Calculated properties

Compound & Symmetry & Case & Functional & Result \\
\hline
NiFe & P4/nmm & (100) surface plane, 3.7 Å thick layer & DFT (PBEsol) & surface energy σ 2.79 J m⁻² \\
TiPd$_7$ & I4/mmm & +2.4% biaxial (100) strain at constant perpendicular cell length & PET-OMAD-S (machine-learned potential) & lowest optical phonon frequency at Γ (imaginary shown as negative) 89.75 cm⁻¹ \\
ZnAlSbSe & R3m & - & r2SCAN+rVV10 & formation energy per atom -0.50 eV/atom \\
Sc$_5$GeTe$_4$ & I4/m & - & r2SCAN meta-GGA & root-mean-square displacement of Sc along one axis at 0 K 0.051 Å; root-mean-square displacement of Ge along one axis at 0 K 0.043 Å; root-mean-square displacement of Te along one axis at 0 K 0.038 Å \\